Compound; expt.; Theory; TO phonon at Γ [cm⁻¹]
β-manganese monosulfide; -; rev-vdW-DF2; 296
B2 caesium iodide; zone-centre TO phonon = 61.5 cm⁻¹ (CsCl type); revTPSS; 53.6